Calculated properties

Compound  Symmetry  Case  Functional  Remark  Result  experimental value
As2BaO11Ta2  R-3m  substitutional Ge on the As site, 12.5% Ge-doped  sX-LDA  doubtful: the cell's symmetry or starting geometry may have kept it from a lower structure  largest atomic spin magnetic moment 0.815 μ_B  -
Li2CeYF8  I-4  -  r2SCAN+U  -  net magnetization 0.077 T  -
F3OV  P21/c  H interstitial  r2SCAN+rVV10 with HSE06 band edges  -  FWHM at room temperature of the luminescence from hole capture by a centre of charge 0 0.51 eV  -
GaIr4MgSc2  P4/mmm  -  PBEsol + SOC  -  TCR at room temperature 0.36 % per K; volume resistivity at 77 K 1.4 μΩ-cm; 8 nm wire resistivity at room temperature along the best of three axes 24 μΩ-cm; current-weighted MFP at room temperature 20 nm; Drude scattering time τ at room temperature 28 fs; κ_e (Wiedemann–Franz, 300 K) 88 W m⁻¹ K⁻¹  -
AgF6RbTl  C2  -  r2SCAN shifted to the HSE06 gap  -  photon energy at which the direct absorption coefficient reaches 1 μm⁻¹ 3.13 eV; theoretical absorption threshold measured from the band-gap energy 0.03 eV; photon energy at which the direct absorption coefficient reaches 10 μm⁻¹ 4.93 eV; direct absorption coefficient at 589 nm 0.00 per μm; η_max of an ideal 0.5 μm thick solar cell (direct transitions only) 0.9 %  -
F6Se  R-3  -  r2SCAN+rVV10  -  net spin moment 0.00 μ_B/atom  -
Ge13Si2Sn  P3m1  -  DFT-HSE06  -  theoretical direct gap E_g,dir 0.238 eV  -
CsS3U  P63/mmc  -  r2SCAN+rVV10  -  magnitude of the S quadrupole coupling constant 0.406 MHz; highest S NQR frequency 0.203 MHz  -
LaRhGe2  Cmcm  -  DFT-PBEsol  -  volume 20.1 Å3/atom  -
CoGeMnRh  F-43m  uniaxially strained by +2% along [111]  AM05  -  theoretical band gap 0.00 eV  -
wurtzite AlN  -  substitutional Ca on the Al site next to an Al vacancy  DFT-r2SCAN  Ca_Al–v_Al(+1) can rearrange into a lower defect; the host may rearrange around Ca_Al–v_Al(+1); the host may rearrange around Ca_Al–v_Al(0); Ca_Al–v_Al can rearrange into a lower defect  (0/+1) CTL above the VBM 0.90 eV  -
C11H17NO3  P1  -  HISS  doubtful  m_e* 3.59 m0  -
Zr3N2  R-3c  -  r2SCAN with the coupling to phonons  -  electronic heat capacity coefficient calculated with r2SCAN, after any correction for spin-orbit interaction 5.93 mJ/(mol K²)  -
B2Mo  P63/mmc  -  DFT-r2SCAN  -  E_f -0.45 eV/atom  B2Mo (phase not stated): formation enthalpy = -23 kcal/mol (298 K)
AgAl5Ga4  C2/m  -  DFT-r2SCAN  -  real part of the relative permittivity at 633 nm -57; absorptive part ε_2 of the complex permittivity for 633 nm light 22  -
2D heterostructure ZrSeS/HfSeS  -  -  HSE06 with r2SCAN's spin-orbit shift  -  theoretical band gap E_g of HfSeS 1.41 eV; theoretical band gap E_g of ZrSeS 1.38 eV  -